DFT results

Calculations on the Al0.875Ga0.125P0.6875Sb0.3125/GaAs heterojunction (substrate: GaAs(001)) with HSE06 with spin–orbit coupling yield an electron barrier from the first layer into the second of -0.031 eV, a hole barrier from the first layer into the second of -0.125 eV, a calculated first layer's gap of 1.460 eV and a calculated second layer's gap of 1.304 eV.
Calculations on NiFe2Nb [#123] with r²SCAN with spin–orbit coupling yield an orbital moments (spins along a, Nb) of -0.015 μB and an orbital moments (spins along a, Ni) of 0.005 μB.
Calculations on NbScBa3O6Br [#129] with r²SCAN+rVV10 yield a density of 5.92 g/cm³, an energy above competing phases of 53 meV/atom, a cohesive energy of 6.23 eV/atom and a states at Fermi level of 0.16 per eV per atom.
Calculations on AlCa3O [#221] (uniaxial strain ε = -0.5% along [110]) with r2SCAN meta-GGA (remark: doubtful: the k-mesh, or the interpolation on it, may be too coarse) yield a density of 2.421 g/cm³, a shortest distance from O to its first shell of neighbours of 2.406 Å, a longest distance from O to its first shell of neighbours of 2.418 Å and a mean transverse strain of 0.106 %.
Calculations on HfPN3 [#15] with r2SCAN meta-GGA yield an energy above hull of 0.0 meV/atom, a cohesive energy of 6.06 eV/atom, a density of 7.72 g/cm³ and a formation energy with spin-orbit coupling of -1.231 eV/atom.
With r2SCAN meta-GGA, we obtain for V2S5 [#59] a hole mass (harmonic mean over directions) of 1.071 m_e.
Calculations on Sn2VCl6 [P21/c] with r²SCAN+U+rVV10 shifted to the HSE06 gap yield an onset of direct absorption at 1 per μm of 3.11 eV, a calculated onset above band gap of 0.20 eV, an onset of direct absorption at 10 per μm of 4.56 eV, a direct absorption at 589 nm of 0.00 per μm and an efficiency of an ideal solar cell 0.5 μm thick by direct absorption of 3.6 %.
With mBJ, we obtain for MgHfN2 [I41/amd] a calculated band gap of 2.0 eV.
With r²SCAN+rVV10, we obtain for ThPbRb2Se4 [#10] a vibrational free energy (50 K) of 17 meV/atom, a vibrational free energy (100 K) of 9 meV/atom, a vibrational free energy (200 K) of -21 meV/atom, a vibrational free energy (298 K) of -64 meV/atom, a vibrational free energy (600 K) of -238 meV/atom and a vibrational free energy (1000 K) of -529 meV/atom.
With r2SCAN meta-GGA, we obtain for ordered Sc0.125Ga0.875N [#8] a highest mode slope of 3.9 cm-1/GPa, a highest mode Gruneisen parameter of 1.03, a least Gruneisen parameter of modes from 50 cm-1 of -0.5 and a bulk modulus of 187 GPa.
With r2SCAN meta-GGA, we obtain for RbCr5S8 [C2/m] a mean Bader charge (Rb) of 0.85 e, a mean Bader charge (Cr) of 1.40 e and a mean Bader charge (S) of -0.98 e.
Calculations on NpCrSrO6 [#163] with r2SCAN meta-GGA yield an electron density of states mass of 6.2 m_e, an effective density of conduction states at 300 K of 3.9e+20 per cm³, a distance to the next conduction band of its spin of 0.00 eV, a distance to the conduction bottom of the other spin of 1.09 eV, a hole mass of 2.8 m_e and a hole density of states mass of 1.6 m_e.
With r²SCAN+rVV10, we obtain for As2Te5 [C2/m] a mean phonon frequency (As) of 136 cm-1 and a mean phonon frequency (Te) of 89 cm-1.
With r²SCAN+rVV10, we obtain for VSe2 [#64] a hole mass (along c) of 1.5 m_e, a hole mass (along a) of 1.7 m_e and a hole mass (along b) of 2.2 m_e.
Calculations on ordered Mg0.5Cd0.5GeAs2 [#82] with r²SCAN+rVV10 yield a calculated band gap of 0.8 eV.
With r²SCAN+U, we obtain for PuFeF6 [#2] an electrons per atom (filled shells, Fe 3d) of 5.5, a band centre from the valence band top (filled shells, Fe 3d) of -7.94 eV, an electrons per atom (filled shells, Pu 6d) of 0.8, a band centre from the valence band top (filled shells, Pu 6d) of -5.86 eV, an electrons per atom (filled shells, Pu 5f) of 5.1 and a band centre from the valence band top (filled shells, Pu 5f) of -0.55 eV.
With r²SCAN+rVV10, we obtain for MgCu2Cs2Br6 [#12] a mean Bader charge (Cs) of 0.86 e, a mean Bader charge (Cu) of 0.49 e, a mean Bader charge (Mg) of 1.71 e and a mean Bader charge (Br) of -0.73 e.
With r2SCAN meta-GGA, we obtain for Ca3P3N7 [#13] a mean electron mass of 1.40 electron masses.
Calculations on δ-SnAu with HSE12 yield a density of states within about 0.2 eV of the Fermi level of 0.302 states/eV per atom and a mean Fermi velocity of 12.06 10⁵ m/s.
With GGA-PBEsol, we obtain for a (100) thin film of La2MgP2 (thickness ≈ 12 Å, indices referred to the ordered cell, Sm substituted for the outermost La) a density of states within about 0.2 eV of the Fermi level of 1.668 states/eV per atom, a spin polarisation near the Fermi level of 71.23 % and a largest spin moment on one atom of 5.656 μB.
With GGA-PBEsol, we obtain for Co4AgRuAl4 [P2/m] a density of states within about 0.4 eV of the Fermi level of 0.889 states/eV per atom, a spin polarisation near the Fermi level of -39.53 %, a shear modulus (Hill average) of 61.36 GPa, a Young's modulus (Hill average) of 163.6 GPa, a highest zone-centre vibration of the computed cell of 403.1 cm⁻¹ and a largest spin moment on one atom of 1.385 μB.
With r²SCAN+rVV10, we obtain for SnBi2S4 [#166] a gap slope with pressure of -81.0 meV/GPa, a calculated gap slope with log volume of 2.86 eV and a hydrostatic bulk modulus of 35.3 GPa.
Calculations on BaY5Bi6 [C2/m] with r²SCAN+rVV10 yield a mean Bader charge (Ba) of 1.22 e, a mean Bader charge (Y) of 1.70 e and a mean Bader charge (Bi) of -1.62 e.
Calculations on Ga2In2N3As [#8] with r2SCAN meta-GGA yield a volume of 16 Å³ per atom.
Calculations on Rb4Bi2Si2O13C2 [#5] with HSE06 hybrid DFT yield a calculated least direct gap of 5.38 eV.
With r²SCAN with HSE06 band edges, we obtain for a F substitutional on O (F_O) in melilite-type MgSr2Ge2O7 (lattice site 4e (0.36, 0.86, 0.73), growth environment where the defect forms most readily) a formation energy with Fermi level in mid gap of 0.46 eV.
With HSE06 hybrid DFT, we obtain for a F substitutional on S (F_S) in ordered ZnSe0.5S0.5 [#156] a transition level above valence band (+1/-1) of 2.11 eV and a transition level below conduction band (+1/-1) of 0.55 eV.
With r2SCAN meta-GGA, we obtain for AgNi3Hf8 [#123] a mean Bader charge (Hf) of 0.72 e, a mean Bader charge (Ni) of -1.39 e and a mean Bader charge (Ag) of -1.12 e.
With HSE06 hybrid DFT, we obtain for FeSbSe [#14] a calculated smallest direct gap of 1.428 eV.
Calculations on AlPt6V [#123] with r2SCAN meta-GGA yield an energy of formation of -0.6 eV per atom.
With r2SCAN meta-GGA, we obtain for CrTa4Si3 [#140] a volume of 15 Å³ per atom.
Calculations on Ca6SnSiO2 [Fm-3m] with GGA-PBEsol yield a transverse speed of sound in a polycrystal of 3.967 km/s and an elastic Debye temperature of 470.7 K.